First-principles data

When tetragonal RaCuFeCmO5 (No. 99) is calculated with r²SCAN+U, the iron electric field gradient (V_zz) is -1.01 ×10²¹ V/m² and the iron electric field gradient (EFG) asymmetry parameter is 0.22.

When tetragonal Y5RhAg4 (No. 123) is calculated with r²SCAN, the rhodium electric field gradient (V_zz) is -0.81 ×10²¹ V/m² and the rhodium electric field gradient (EFG) asymmetry parameter is 0.00.

When NiRh2Zn (I-4m2) is calculated with r²SCAN, the nickel electric field gradient (V_zz) is 0.18 ×10²¹ V/m², the nickel electric field gradient (EFG) asymmetry parameter is 0.00, the Ni NQCC (absolute value) is 0.694 MHz, the frequency of the uppermost Ni NQR line is 0.347 MHz, the zinc electric field gradient (V_zz) is 1.57 ×10²¹ V/m² and the zinc electric field gradient (EFG) asymmetry parameter is 0.00.

When hexagonal Hf6RhBi2 (No. 189) is calculated with r²SCAN, the rhodium electric field gradient (V_zz) is 17.4 ×10²¹ V/m², the rhodium electric field gradient (EFG) asymmetry parameter is 0.00, the bismuth electric field gradient (V_zz) is -4.98 ×10²¹ V/m², the bismuth electric field gradient (EFG) asymmetry parameter is 0.00, the Bi NQCC (absolute value) is 50.8 MHz and the frequency of the uppermost Bi NQR line is 8.47 MHz.